Simulation summary

formula & space group & system & theory & remark & result \\
\hline
monoclinic O$_8$PbSnSr$_4$ & C2/m & - & GGA-PBEsol & doubtful & hole mass (harmonic mean over directions) 5.686 m_e \\
triclinic C$_5$H$_4$N$_2$O$_3$Se$_2$ & P$\bar{1}$ & - & rVV10 & doubtful & hole mass (harmonic mean over directions) 2.386 m_e \\
monoclinic Ba$_2$CaSnTe$_4$ & P2/m & - & HSE & - & hole mass (harmonic mean over directions) 0.636 m_e \\
Ba2YInAg2S2Se4 & C2/m & +0.75% uniaxial strain along [100] & r²SCAN & - & hole mass (harmonic mean over directions) 0.523 m_e; energy relative to the unstrained cell 0.256 meV/atom; uniaxial stress, positive in tension 0.420 GPa \\
monoclinic GePbPt$_4$Sn$_2$Zr$_4$ & Cm & - & GGA-PBEsol & - & hole mass (harmonic mean over directions) 0.415 m_e; shear modulus (Hill average) 65.00 GPa; Young's modulus (Hill average) 169.9 GPa; highest zone-centre vibration of the computed cell 230.3 cm⁻¹; energy of mixing from Zr2Pt2GeSn and Zr2Pt2PbSn in the R3m structure 3.020 meV/atom; Poisson's ratio (Hill average) 0.307 \\
orthorhombic MnSe$_2$Te$_2$Zn$_3$ & Cmm2 & - & GGA-PBEsol & not the ground state & hole mass (harmonic mean over directions) 0.279 m_e; shear modulus (Hill average) 20.63 GPa; Young's modulus (Hill average) 50.79 GPa; largest spin moment on one atom 4.036 μB; Poisson's ratio (Hill average) 0.231; longitudinal speed of sound in a polycrystal 3.256 km/s \\
trigonal F$_6$PtZn & P$\bar{3}$1c & - & r²SCAN & doubtful & hole mass (harmonic mean over directions) 5.401 m_e \\
orthorhombic La$_4$O$_8$Pt & Cmmm & under 1.5 GPa & GGA-PBEsol & doubtful & hole mass (harmonic mean over directions) 6.633 m_e \\